Calculated properties

At the DFT-HSE06 level, interstitial Cl (Cl_i) in a-Al50N50 (remark: this method failed its lab check in oxides; a learned potential made the glass) shows a CTL standard deviation across sites, (+1/0), relative to E_VBM of 0.22 eV, a CTL standard deviation across sites, (0/-1), relative to E_VBM of 0.37 eV and a CTL standard deviation across sites, (+1/-1), relative to E_VBM of 0.29 eV.
At the DFT-HSE06 level, a Hf antisite on the Si site (Hf_Si) in a-Hf16.67Si16.67O66.67 (remark: this method failed its lab check; a learned potential made the glass) shows a CTL standard deviation across sites, (+1/0), relative to E_VBM of 0.20 eV.
According to DFT-HSE06, S on Ta's site in amorphous Ta2O5 (remark: this method failed its lab check; a learned potential made the glass) has a CTL standard deviation across sites, (+1/0), relative to E_VBM of 0.14 eV, a CTL standard deviation across sites, (0/-1), relative to E_VBM of 0.15 eV and a CTL standard deviation across sites, (+1/-1), relative to E_VBM of 0.12 eV.
At the DFT-HSE06 level, a C atom occupying an O site (C_O) in a-Te33.33O66.67 (remark: this method failed its lab check; a learned potential made the glass) shows a CTL standard deviation across sites, (+2/0), relative to E_VBM of 0.32 eV and a CTL standard deviation across sites, (0/-2), relative to E_VBM of 0.19 eV.
At the DFT-HSE06 level, a W atom occupying a Ge site (W_Ge) in a-Ge33.33O66.67 (remark: this method failed its lab check; a learned potential made the glass) shows a CTL standard deviation across sites, (+2/+1), relative to E_VBM of 0.37 eV and a CTL standard deviation across sites, (+1/0), relative to E_VBM of 0.39 eV.
According to DFT-HSE06, Ge on Si's site in amorphous Si3N4 (remark: this method failed its lab check in oxides; a learned potential made the glass; the carrier often lies away from the defect) has a CTL standard deviation across sites, (+1/0), relative to E_VBM of 0.13 eV, a CTL standard deviation across sites, (0/-1), relative to E_VBM of 0.26 eV, a CTL standard deviation across sites, (-1/-2), relative to E_VBM of 0.47 eV and a CTL standard deviation across sites, (0/-2), relative to E_VBM of 0.31 eV.